Simulation summary

Q: What does MACE-MPA-0 (machine-learned potential) give for monoclinic Ni3Sn3Bi (Cm, monoclinic)?
A: The cell volume V (14 atoms) is 267.4 Å³ and the volume per atom is 19.10 Å³.

Task: estimate the DFT (PBEsol) result for rhombohedral Ta2Ti3Mn (R-3m, rhombohedral).
Answer: cell volume V (hexagonal axes, Z = 3) 279.8 Å³ and volume per atom 15.55 Å³

Q: What does DFT (PBE) give for lonsdaleite Si?
A: The cell volume V (4 atoms) is 81.68 Å³.

Q: What does r2SCAN meta-GGA give for rhombohedral Zr6Ti12O (R-3m, rhombohedral)?
A: The cell volume V (hexagonal axes) is 1055 Å³ and the number of atoms in the cell is 57.

Q: What does PET-OMat-S (machine-learned potential) give for trigonal ReFeNi (P3m1, trigonal) (remark: not the ground state)?
A: The cell volume V is 37.97 Å³, the number of atoms in the cell is 3 and the volume per atom is 12.66 Å³.

Task: estimate the PBE+U result for orthorhombic Cr2O3F (Pmc21, orthorhombic).
Answer: cell volume V 133.9 Å³ and number of formula units Z 2

Q: What does DFT (PBE) give for Na2Al2Sb2O7 (P-3)?
A: The cell volume V is 203.2 Å³ and the number of atoms in the cell is 13.

Task: estimate the PET-OMat-S (machine-learned potential) result for AuPd3 (Cmmm).
Answer: cell volume V (Z = 2) 127.6 Å³ and volume per atom 15.95 Å³

Task: estimate the r²SCAN+rVV10 result for rhombohedral AgGeBr3 (R3c, rhombohedral).
Answer: cell volume V (hexagonal axes, 30 atoms) 881.7 Å³

Q: What does HSEsol give for tetragonal K2BrCl (I41/amd, tetragonal)?
A: The cell volume V is 525.0 Å³, the number of atoms in the cell is 16 and the volume per atom is 32.81 Å³.

Task: estimate the vdW-DF2 result for HfTi2GeO8 (Cm).
Answer: cell volume V 308.8 Å³ and number of atoms in the cell 24

Task: estimate the HSE06 hybrid DFT result for triclinic Ag2Hg2Sc2TeS5 (P1, triclinic).
Answer: cell volume V 315.5 Å³ and number of formula units Z 1

Q: What does DFT (PBEsol) give for monoclinic La2Pd2Au3 (C2/m, monoclinic)?
A: The cell volume V is 292.5 Å³ and the number of atoms in the cell is 14.

Q: What does PET-OMAD-S (machine-learned potential) give for trigonal BaCd2Sb2 (P-3m1, trigonal)?
A: The cell volume V is 157.1 Å³ and the number of formula units Z is 1.

Q: What does r2SCAN meta-GGA give for HfSnO4 (P21212)?
A: The cell volume V (12 atoms) is 144.6 Å³.

Task: estimate the r2SCAN meta-GGA result for orthorhombic ZrV5Mo6 (Immm, orthorhombic).
Answer: cell volume V (Z = 2) 358.6 Å³

Task: estimate the PET-OMat-S+D3(BJ) (machine-learned potential) result for trigonal WSSe (P-3m1, trigonal).
Answer: cell volume V (Z = 2) 112.8 Å³

Q: What does PET-MAD-S 1.6 (machine-learned potential) give for monoclinic TaNbO5 (P21/m, monoclinic)?
A: The cell volume V (14 atoms) is 194.4 Å³.

Q: What does HSE06 hybrid DFT give for cubic TiTaMo2 (F-43m, cubic)?
A: The cell volume V is 257.1 Å³ and the number of atoms in the cell is 16.

Q: What does DFT (PBEsol) give for tetragonal La2BiGaBr3 (P4/mmm, tetragonal)?
A: The cell volume V (7 atoms) is 226.5 Å³.

Q: What does DFT (PBEsol) give for CaPd2As2 (I4/mmm)?
A: The cell volume V is 185.8 Å³, the number of atoms in the cell is 10 and the volume per atom is 18.58 Å³.

Q: What does r2SCAN meta-GGA give for Cu2CdB2O6 (P21/c)?
A: The cell volume V is 485.8 Å³ and the number of formula units Z is 4.

Q: What does r2SCAN meta-GGA give for tetragonal Y2PSe (I41/amd, tetragonal)?
A: The cell volume V is 373.9 Å³ and the number of formula units Z is 4.

Task: estimate the r2SCAN meta-GGA result for SnPtS4 (P2/m).
Answer: cell volume V 121.5 Å³ and number of formula units Z 1

Q: What does r2SCAN meta-GGA give for orthorhombic VFe2Pt6 (Fmmm, orthorhombic) (remark: doubtful)?
A: The cell volume V is 519.9 Å³ and the number of atoms in the cell is 36.

Task: estimate the MACE-MPA-0 (machine-learned potential) result for K7AgO4 (Imm2).
Answer: cell volume V 599.6 Å³ and number of atoms in the cell 24

Q: What does r2SCAN meta-GGA give for pyrite-type CdSe2?
A: The cell volume V (Z = 4) is 298.0 Å³.

Task: estimate the r2SCAN meta-GGA result for rock-salt MgO.
Answer: cell volume V (Z = 4) 73.84 Å³

Task: estimate the r2SCAN meta-GGA result for geikielite (MgTiO3) (R-3, rhombohedral).
Answer: cell volume V (hexagonal axes) 307.0 Å³ and number of atoms in the cell 30

Task: estimate the DFT-LDA result for WAgGa2 (P4/mmm).
Answer: cell volume V 59.82 Å³ and number of formula units Z 1

Q: What does DFT (PBEsol) give for skutterudite LaRu4P12?
A: The cell volume V is 519.1 Å³ and the number of atoms in the cell is 34.

Q: What does WC give for orthorhombic Cs2PdTe2 (Immm, orthorhombic)?
A: The cell volume V is 370.4 Å³ and the number of formula units Z is 2.